Ge3SnS2Se2 (Cmmm) by PBE0+SOC -> cell volume V 356.3 Å³, number of formula units Z 2
ZnCdS2 (P-4m2) by PET-OMat-S+D3(BJ) (machine-learned potential) -> volume of the conventional unit cell (4 atoms) 88.66 Å³
InAl2Ga2Sb5 (Cc) by DFT-PBEsol -> unit-cell volume 1199 Å³, number of formula units Z 4
Pu2Pd2In (P4/mbm) by DFT (r2SCAN) (remark: not the ground state) -> volume of the unit cell 229.7 Å³, number of formula units Z 2
WSeTe (R3m) by PBE+D3(BJ) -> volume of the conventional unit cell (hexagonal axes, Z = 3) 198.6 Å³
SiSeS (P21/c) by optB86b-vdW -> cell volume V (12 atoms) 298.8 Å³
zinc-blende SiGe (F-43m) by TPSSh -> unit cell volume 167.8 Å³, number of atoms in the cell 8, volume per atom 20.98 Å³
Bi2IrTe5 (R-3m) by r2SCAN+rVV10 -> unit cell volume (hexagonal axes) 721.7 Å³, number of formula units Z 3